[DFT-HSE06] orthorhombic AlSn₂Mn₃ (Cmmm) (remark: not the ground state): net magnetic moment = 12.99 μB/formula unit
[r2SCAN+rVV10] monoclinic potassium hexafluoroyttrate: net magnetic moment = 0.00 μB/formula unit
[DFT-r2SCAN] triclinic NiCoThLa₁₀Sb₁₁ (P1) (remark: the magnetic order is undecided): net magnetic moment = 0.00 μB/formula unit
[r2SCAN+rVV10] hexagonal TiScSb (P6₃/mmc): net magnetic moment = 0.00 μB/formula unit
[DFT-r2SCAN] LiSr2Tl3 (Cm): net magnetic moment = 0.00 μB/formula unit
[DFT-r2SCAN] triclinic GaNiPr₂O₆ (P1̄) (remark: 4f moments left out): net magnetic moment = 0.00 μB/formula unit
[DFT-r2SCAN] Er2Pd5Au5 (C2/m) (remark: 4f moments left out): net magnetic moment = 0.00 μB/formula unit
[DFT-r2SCAN] Al₂MgSe₄ spinel: net magnetic moment = 0.00 μB/formula unit